Calculated properties

Compound & Symmetry & Theory & Remark & Net moment [μB/formula unit] \\
\hline
ZrPd$_2$Pt intermetallic & P4/mmm, tetragonal & DFT-r2SCAN & - & 0.00 \\
Zr$_3$Ti$_2$Rh$_3$ intermetallic & P6$_3$/mcm, hexagonal & DFT-r2SCAN & the magnetic order is undecided & 1.08 \\